| Formula | Symmetry | Functional | Remark | Result |
|---|---|---|---|---|
| TeF4 | P212121 | r²SCAN+rVV10 | - | net magnetisation 0.00 μB per formula unit |
| AgGaCl4 | P-42c | r²SCAN+rVV10 | - | net magnetic moment per f.u. 0.00 Bohr magnetons |
| CaLuScZrS6 | C2 | r²SCAN | - | magnetic moment 0.00 μB per formula unit |
| tetragonal Fe2B | I4/mcm | GGA-PBE | - | total spin moment 3.66 μB/formula unit |
| BaAl(BO3)F2 | P63/m | r²SCAN | - | total spin moment 0.00 μB/formula unit |
| TmSbTe | P4/nmm | GGA-PBE | 4f moments left out | magnetic moment 0.00 μB/formula unit |
| PbBi2Po4 | R-3m | optB86b-vdW | - | magnetic moment per formula unit 0.00 μB |
| Y2SeS2 | Immm | r²SCAN | - | magnetic moment per formula unit 0.00 μB |
| Co4Rh5Zn | P4/mmm | BEEF-vdW | - | total magnetic moment 9.42 μB/formula unit |
| O3-type NaCrO2 | - | r²SCAN+U+rVV10 | - | total spin moment per formula unit 0.00 μB |
| Rb2MnAs2 | Ibam | r²SCAN | the magnetic order is undecided | magnetic moment 3.0 μB per formula unit |
| Sr3YFeN4 | P-1 | r²SCAN | - | total magnetic moment 0.00 μB/formula unit |
| SrMgH4 | Cmc21 | r²SCAN | - | net moment per formula unit 0.00 μB |
| Mg7Ge9O24 | P1 | r²SCAN | - | total magnetic moment 0.00 μB/formula unit |
| NASICON-type SrTi4(PO4)6 | - | r²SCAN+U | - | magnetic moment 0.00 μB per formula unit |
| SrRuCoO6 | P312 | EV93 | other calculations of this phase find no net moment | total spin moment 1.00 μB per formula unit |
| PuOsSi | Pnma | r²SCAN | - | magnetic moment 0.00 μB/formula unit |
| CaCrP | P4/nmm | r²SCAN+rVV10 | - | net magnetic moment per f.u. 0.00 Bohr magnetons |
| LiPbNpBr6 | P-31c | r²SCAN+rVV10 | - | magnetic moment 4.00 μB/formula unit |
| LiCaAlF6 (LiCAF) | - | r²SCAN | - | total magnetic moment per formula unit 0.00 μB |
| Zr5O2N | C2/c | DFT-LDA | - | magnetic moment per formula unit 0.00 μB |
| Tm2PdPtBi2 | P-4m2 | GGA-PBEsol | another spin order may be lower | net moment 3.11 μB/formula unit |
| NaMgN | Pnma | r²SCAN | - | total magnetic moment 0.00 μB per formula unit |
| Ce3In | Pm-3m | r²SCAN | - | total spin moment 4.75 μB/formula unit |
| La3CoGe2 | Pnma | r²SCAN | - | net moment 0.08 μB/formula unit |
| CrSe | P63/mmc | GGA-PBEsol | - | magnetic moment per formula unit 0.00 μB |
| Lu7InW8O32 | C2 | r²SCAN+U | - | net magnetisation 0.00 μB per formula unit |
| Zr4In3C6 | P63/mmc | r²SCAN | - | magnetic moment per formula unit 0.00 μB |
| KNaNbOF5 | P4/nmm | r²SCAN+rVV10 | - | magnetic moment per formula unit 0.00 μB |
| HgZnS2 | Pmc21 | r²SCAN+rVV10 | - | magnetic moment per formula unit 0.00 μB |
| Lu2FeAl4Ge2 | I4/mmm | r²SCAN | - | total spin moment per formula unit 0.00 μB |
| Na2Co2O3 | P21/c | r²SCAN | - | magnetic moment per formula unit 0.00 μB |